When CeAu3Al7 (space group R-3c, rhombohedral) is calculated with r2SCAN, the net magnetic moment is 0.00 μB per atom. When KCe2Se4 (space group Imma, orthorhombic) is calculated with r2SCAN+rVV10, the net magnetic moment is 0.14 μB per atom. When RbPrB12 (space group Fm-3m) is calculated with r2SCAN (remark: 4f moments left out), the net magnetic moment is 0.00 μB per atom. When CuSn(BO3)2 (space group P-1, triclinic) is calculated with r2SCAN+U, the net magnetic moment is 0.00 μB per atom.